Simulation summary

* Sn3AuTe2 [I4/mmm], Sn-119 Mossbauer data: r2SCAN+rVV10 average isomer shift relative to CaSnO3 or SnO2 2.98 mm/s
* Sn3CoV12 [Pmmm], Sn-119 Mossbauer data: DFT-r2SCAN average isomer shift relative to CaSnO3 or SnO2 1.46 mm/s